Within r2SCAN, In7Ag5Sr [Imm2, orthorhombic] is found to have an energy above hull of 10 meV/atom, a cohesive energy of 2.73 eV/atom, a states at Fermi level of 0.29 per eV per atom, an unenhanced Sommerfeld coefficient of 9.1 mJ/(mol K²) and a density of 8.22 g/cm³.
Sn2La6C [Fm-3m, cubic] was studied in r2SCAN, where its energy above hull equals 12 meV/atom, its cohesive energy equals 4.77 eV/atom, its states at Fermi level equals 0.71 per eV per atom, its unenhanced Sommerfeld coefficient equals 15.03 mJ/(mol K²) and its density equals 6.65 g/cm³.
Within r2SCAN, CuTi5Sb2 [I4/mcm, tetragonal] is found to have an energy above hull of 17 meV/atom, a cohesive energy of 4.50 eV/atom, a states at Fermi level of 0.81 per eV per atom, an unenhanced Sommerfeld coefficient of 15.20 mJ/(mol K²), a density of 6.53 g/cm³ and a formation energy with spin-orbit coupling of -0.444 eV/atom.
Within r²SCAN+rVV10, Cs2IrBr4Cl2 [I4/mmm] is found to have an energy above hull of 1 meV/atom, a cohesive energy of 3.26 eV/atom, a states at Fermi level of 0.26 per eV per atom, an unenhanced Sommerfeld coefficient of 5.40 mJ/(mol K²), a density of 4.98 g/cm³ and a formation energy with spin-orbit coupling of -1.313 eV/atom.
Fr3Co2Cl8 [R-3m] was studied in r²SCAN+U+rVV10, where its energy above hull equals 45 meV/atom, its states at Fermi level equals 0.67 per eV per atom, its unenhanced Sommerfeld coefficient equals 20.4 mJ/(mol K²), its density equals 4.18 g/cm³ and its formation energy with spin-orbit coupling equals -1.537 eV/atom.
Within r²SCAN+rVV10, ReK6P4 [P63mc, hexagonal] is found to have an energy above hull of 0.0 meV/atom, a cohesive energy of 3.01 eV/atom, a states at Fermi level of 0.42 per eV per atom, an unenhanced Sommerfeld coefficient of 11.0 mJ/(mol K²), a density of 2.66 g/cm³ and a formation energy with spin-orbit coupling of -0.480 eV/atom.
Within r2SCAN, InAgRhSc [F-43m, cubic] is found to have an energy above hull of 86 meV/atom, a cohesive energy of 4.23 eV/atom, a states at Fermi level of 0.55 per eV per atom, an unenhanced Sommerfeld coefficient of 5.16 mJ/(mol K²) and a density of 8.68 g/cm³.
Gd3CCl3 [I4132, cubic] was studied in r2SCAN, where its energy above hull equals 0.0 meV/atom, its cohesive energy equals 5.16 eV/atom, its states at Fermi level equals 0.24 per eV per atom, its unenhanced Sommerfeld coefficient equals 3.92 mJ/(mol K²) and its density equals 6.24 g/cm³.
Within r2SCAN, Al7GaLa2 [P4mm, tetragonal] is found to have an energy above hull of 3 meV/atom, a cohesive energy of 4.01 eV/atom, a states at Fermi level of 0.49 per eV per atom, an unenhanced Sommerfeld coefficient of 11.6 mJ/(mol K²) and a density of 4.25 g/cm³.
Within r²SCAN+U, SnFeCaSrO6 [F-43m, cubic] is found to have an energy above hull of 118 meV/atom, a states at Fermi level of 0.14 per eV per atom, an unenhanced Sommerfeld coefficient of 3.3 mJ/(mol K²), a density of 5.43 g/cm³ and a formation energy with spin-orbit coupling of -2.292 eV/atom.
Within r2SCAN, MoW4V [P-3m1, trigonal] is found to have an energy above hull of 1 meV/atom, a cohesive energy of 7.10 eV/atom, a states at Fermi level of 0.37 per eV per atom, an unenhanced Sommerfeld coefficient of 5.22 mJ/(mol K²), a density of 15.84 g/cm³ and a formation energy with spin-orbit coupling of -0.064 eV/atom.
Within r2SCAN, YZrRh [Pmmn] is found to have an energy above hull of 85 meV/atom, a cohesive energy of 5.66 eV/atom, a states at Fermi level of 0.74 per eV per atom, an unenhanced Sommerfeld coefficient of 5.25 mJ/(mol K²) and a density of 7.01 g/cm³.
Within r2SCAN, Al3Zn2Ag2 [C2/m, monoclinic] is found to have an energy above hull of 64 meV/atom, a cohesive energy of 2.75 eV/atom, a states at Fermi level of 0.26 per eV per atom, an unenhanced Sommerfeld coefficient of 4.34 mJ/(mol K²) and a density of 6.22 g/cm³.
Within r2SCAN, HfTiGe2Sb2 [P4mm] is found to have an energy above hull of 17 meV/atom, a cohesive energy of 4.46 eV/atom, a states at Fermi level of 0.36 per eV per atom, an unenhanced Sommerfeld coefficient of 5.10 mJ/(mol K²), a density of 8.61 g/cm³ and a formation energy with spin-orbit coupling of -0.477 eV/atom.
tau-MnAl [P4/mmm] was studied in r2SCAN, where its energy above hull equals 0.0 meV/atom, its cohesive energy equals 3.73 eV/atom, its states at Fermi level equals 0.36 per eV per atom, its unenhanced Sommerfeld coefficient equals 1.70 mJ/(mol K²) and its density equals 4.90 g/cm³. Experimentally, MnAl (τ (L1_0), P4/mmm) has a density of 5.2 g/cm³.
Within r2SCAN, CoLa2Si3 [Fmmm, orthorhombic] is found to have an energy above hull of 11 meV/atom, a cohesive energy of 5.16 eV/atom, a states at Fermi level of 0.44 per eV per atom, an unenhanced Sommerfeld coefficient of 6.18 mJ/(mol K²) and a density of 5.47 g/cm³.